crystal & symmetry & case & theory & result \\
\hline
Y2Ni9Ga & Cmmm & - & r²SCAN & V/N 14 Å^3/atom \\
tetragonal Al2CrGa & I4/mmm & cobalt atom occupying a chromium lattice site, substitution level 1/8 & HSE & ΔE_sub 0.3 eV \\
tetragonal Cu6NiZn & P4/mmm & +1.5% (001) biaxial strain & r²SCAN & length of lattice vector a 5.162 Å; c 3.493 Å; calculated density 9.018 g/cm3; average nearest-neighbor distance 2.515 Å; d_min(Ni–first shell) 2.503 Å; d_max from Ni to its first coordination shell 2.581 Å \\
monoclinic holmium oxysulfate & C2/c & - & r²SCAN & effective electron mass in the b direction 0.70 m_e; electron mass 3° off the c-axis 0.94 m_e; electron eff. mass (3° off the (100) normal) 3.0 m_e \\